tetragonal MnAl₂Te₄ in I4̄2m by r2SCAN+rVV10 → isochoric specific heat capacity (298 K) 0.264 J/g·K
monoclinic KGdP₂O₇·2H₂O in P2₁/c by DFT-r2SCAN → isochoric specific heat capacity (298 K) 0.633 J/g·K
α-calcium pentafluoroaluminate by DFT-r2SCAN → isochoric specific heat capacity (298 K) 0.859 J/g·K
Mg2MnTaO6 in P1 by r2SCAN+U → isochoric specific heat capacity (298 K) 0.490 J/g·K
NiMnP2O7 in C2 by r2SCAN+U → isochoric specific heat capacity (298 K) 0.629 J/g·K
SrGa4S7 in Pmn21 by DFT-r2SCAN → isochoric specific heat capacity (298 K) 0.453 J/g·K
EuSnF7 in P21 by DFT-r2SCAN → isochoric specific heat capacity (298 K) 0.472 J/g·K
monoclinic BiGa₂AlSe₆ in C2/c by r2SCAN+rVV10 → isochoric specific heat capacity (298 K) 0.276 J/g·K
trigonal La₆MnSn₂S₁₄ in P3 by DFT-r2SCAN → isochoric specific heat capacity (298 K) 0.338 J/g·K
berlinite (aluminum orthophosphate) by DFT-r2SCAN → isochoric specific heat capacity (298 K) 0.737 J/g·K
tetragonal barium trisulfide in P4̄2₁m by r2SCAN+rVV10 → isochoric specific heat capacity (298 K) 0.388 J/g·K
monoclinic Sr₂Ca(BO₃)₂ in C2/m by DFT-r2SCAN → isochoric specific heat capacity (298 K) 0.569 J/g·K